{"compound": "BeAuF7", "space_group": "P3", "method": "r²SCAN+rVV10", "interlayer sliding barrier [meV Å⁻²]": 0.85, "energy barrier for interlayer sliding at the more resistant gap if two exist [meV Å⁻²]": 0.85}
{"compound": "Ag2CdSiSe3S", "space_group": "Cm", "system": "Al on Si's site, in the growth that favours it most", "method": "r²SCAN+rVV10 with HSE06 band edges", "defect formation energy at the valence band maximum (q = 0) [eV]": 0.80, "defect formation energy at the valence band maximum (q = -1) [eV]": 0.91}
{"compound": "SrMgAlSn2", "space_group": "I-4m2", "method": "r2SCAN", "EFG tensor eigenvalue V_zz for Sr [×10²¹ V/m²]": 2.18, "Sr-site field-gradient asymmetry parameter": 0.00, "magnitude of C_Q(Sr) [MHz]": 16.1, "highest pure quadrupole resonance frequency of strontium [MHz]": 2.68, "EFG tensor eigenvalue V_zz for Mg [×10²¹ V/m²]": -0.18, "Mg-site field-gradient asymmetry parameter": 0.00}
{"compound": "Pnma Ba3GeO(010) on C2/c Y2MoO6(100)", "method": "r²SCAN+rVV10", "work of separation W_sep [J/m²]": 1.12, "minimum distance across the interface d_min [angstrom]": 2.30, "interface dipole potential step ΔV [eV]": -2.06}
{"compound": "C14H12BNO8", "space_group": "P-1", "method": "r²SCAN+rVV10", "energy above hull (E_hull) [meV atom⁻¹]": 191, "cohesive energy of the solid [eV atom⁻¹]": 5.29, "density ρ [g/cm^3]": 1.63}
{"compound": "Ti4PdAu", "space_group": "P4/mmm", "method": "r2SCAN", "unscreened plasma energy of the conduction electrons [eV]": 3.72, "lowest principal unscreened plasma frequency [eV]": 2.88, "lowest plasmon energy [eV]": 12.58, "plasmonic quality factor −ε_1/ε_2 at 633 nm": 0.13, "solar energy absorption of an opaque layer [%]": 40, "T_vis of a 10 nm film [%]": 18}
{"compound": "CaTa2O(P4O13)(P2O7)", "space_group": "C2/m", "system": "hydrogen interstitial defect (H_i)", "method": "r²SCAN with HSE06 band edges", "remark": "further charges may be stable", "unpaired-spin count for q = +1": 0.00, "unpaired-spin count for q = 0": 1}
{"compound": "KNa3RuO5", "space_group": "C2/m", "method": "r2SCAN", "net magnetic moment μ [μ_B/atom]": 0.00}
{"compound": "PtPdAgMg", "space_group": "Pmmm", "method": "HSE06", "average volume per atom [A^3/atom]": 15.9}
{"compound": "Ba2P2TeO9", "space_group": "P-1", "method": "r2SCAN", "average phonon frequency of the Ba atoms [1/cm]": 98, "average phonon frequency of the P atoms [1/cm]": 631, "average phonon frequency of the Te atoms [1/cm]": 179, "average phonon frequency of the O atoms [1/cm]": 472}
{"compound": "Mg2Ni3IrSi4", "space_group": "P-4m2", "method": "r2SCAN", "width of the photon-energy range with hyperbolic dispersion [eV]": 0.00, "mean imaginary dielectric constant ε₂ due to interband transitions at wavelengths of 800 to 2500 nm": 37}
{"compound": "Al4C2SeS", "space_group": "I-4", "system": "(102)-oriented surface, top layer Al, then Al2C2SeS, from the bulk band edges", "method": "HSE06", "surface electron affinity [eV]": 3.92}
{"compound": "Sc5Fe2Au", "space_group": "I4/mcm", "method": "r2SCAN", "ρλ along the worst axis [×10⁻¹⁶ Ω m²]": 37.9, "spin polarisation of the current [%]": 10}
{"compound": "CdRhTe", "space_group": "F-43m", "method": "SOGGA", "elastic modulus C44 [GPa]": 18.03, "ν_VRH": 0.412, "longitudinal wave velocity of the polycrystalline aggregate [km s⁻¹]": 3.949, "S-wave velocity of the polycrystalline material [km s⁻¹]": 1.529, "elastic Debye temperature θ_D [K]": 188.0}
{"compound": "nickel disulfide", "space_group": "P-3m1", "method": "r²SCAN+rVV10", "lowest zone-center optical phonon frequency (negative if imaginary) [1/cm]": 253.9}
{"compound": "Cs2As2OF10", "space_group": "P21/m", "method": "r2SCAN", "energy above hull (E_hull) [meV atom⁻¹]": 3, "cohesive energy of the solid [eV atom⁻¹]": 3.81, "density ρ [g/cm^3]": 3.91}
{"compound": "CsRbLa2O4", "space_group": "P-6m2", "system": "+3% (0001) biaxial strain, out-of-plane dimension fixed", "method": "revM11", "computed electronic band gap [eV]": 9.39}
{"compound": "BaAgScTe2Se", "space_group": "Cmcm", "method": "r²SCAN+rVV10", "energy above hull (E_hull) [meV atom⁻¹]": 46, "cohesive energy of the solid [eV atom⁻¹]": 4.34, "density ρ [g/cm^3]": 6.08, "spin-orbit-corrected formation energy per atom [eV atom⁻¹]": -1.450}
{"compound": "KTlMnCl4", "space_group": "P21/m", "method": "r²SCAN+U+rVV10", "computed minimum direct energy gap [eV]": 4.45, "computed fundamental gap including spin–orbit effects [eV]": 4.15}
{"compound": "LaNiZn4", "space_group": "P-6m2", "method": "r2SCAN", "optical absorption per unit volume of a small spherical particle in water between 400 and 700 nm [μm²/μm³]": 17, "optical absorption per unit volume of a small spherical particle in water between 700 and 1350 nm [μm²/μm³]": 6.1}
{"compound": "Ba4SrAl5Sn", "space_group": "P-6m2", "method": "r2SCAN", "real relative permittivity (n² − k²) at 633 nm": 1.4, "imaginary part of the relative permittivity at 633 nm": 20}
{"compound": "Sc3BO6", "space_group": "Cmc21", "method": "r2SCAN", "3d-projected electron count per Sc site in the occupied bands": 1.2, "occupied Sc 3d band centre relative to the VBM [eV]": -2.80, "2p-projected electron count per B site in the occupied bands": 1.0, "occupied B 2p band centre relative to the VBM [eV]": -4.84, "2p-projected electron count per O site in the occupied bands": 5.0, "occupied O 2p band centre relative to the VBM [eV]": -2.50}
{"compound": "glassy Ge-Se-Te (32 at.% Se and 32 at.% Te, balance Ge)", "method": "r²SCAN+rVV10", "remark": "a learned potential made the glass", "density ρ [g/cm^3]": 4.83}
{"compound": "Cs2CeYSe4", "space_group": "P-3m1", "method": "r²SCAN+rVV10", "m*_DOS (electrons) [mₑ]": 0.99, "N_C (300 K) [cm⁻³]": 2.5e+19, "energy offset of the next same-spin conduction band [eV]": 0.12, "spin splitting between the conduction band edges [eV]": 0.08, "effective hole mass [mₑ]": 38, "m*_DOS,h [mₑ]": 13}
{"compound": "YZrMn17", "space_group": "P1", "method": "r2SCAN", "net magnetic moment μ [μ_B/atom]": 0.00}
{"compound": "Pt3MoSe2Te6", "space_group": "P3m1", "method": "LDA", "DOS near E_F (about ±0.4 eV) [states/eV per atom]": 0.491}
{"compound": "CaPdSn3", "space_group": "I4mm", "method": "r2SCAN", "closest Pd–Sn contact distance [angstrom]": 2.58, "closest Ca–Sn contact distance [angstrom]": 3.49}
{"compound": "ordered Cd0.2Zn0.8Te", "space_group": "I-4", "method": "HSE06", "average volume per atom [A^3/atom]": 30.2}
{"compound": "Cu2Cr3TaS8", "space_group": "Pmna", "method": "r2SCAN", "maximum spin moment within an atomic sphere [μ_B]": 2.74, "altermagnetic stabilisation energy, min E_other − min E_AM [meV per magnetic atom]": -11}
{"compound": "Na2SrUTe4", "space_group": "I-4m2", "method": "r²SCAN+rVV10", "m*_DOS (electrons) [mₑ]": 6.0, "N_C (300 K) [cm⁻³]": 3.7e+20, "energy offset of the next same-spin conduction band [eV]": 0.36, "effective hole mass [mₑ]": 4.2, "m*_DOS,h [mₑ]": 3.4, "N_V (300 K) [cm⁻³]": 1.6e+20}
{"compound": "LaPd", "space_group": "Pnma", "system": "gold substitutional on palladium (Au_Pd), 1-in-16 replacement", "method": "PET-OMat-S (machine-learned potential)", "substitution energy E_sub [eV]": -0.03}
{"compound": "Ti3Cu2Ga", "space_group": "P4/mmm", "method": "r2SCAN", "Im ε_inter at ħω = 0.5 eV": 65, "Im ε_inter at ħω = 0.75 eV": 42, "Im ε_inter at ħω = 1 eV": 28, "Im ε_inter at ħω = 1.25 eV": 26, "Im ε_inter at ħω = 1.5 eV": 19, "Im ε_inter at ħω = 2 eV": 16}